NaCrGe2O6 pyroxene by r2SCAN+U (remark: the magnetic order is undecided) => largest atom-resolved magnetic moment 2.43 Bohr magnetons, spontaneous magnetization 0.31 T, energy gain of the FM state over the most stable alternative spin configuration 0.0 meV per magnetic atom
triclinic Ba2GdAlSe5 (barium gadolinium aluminum selenide) (space group P-1) by r2SCAN+rVV10 => Weiss constant θ -2.7 K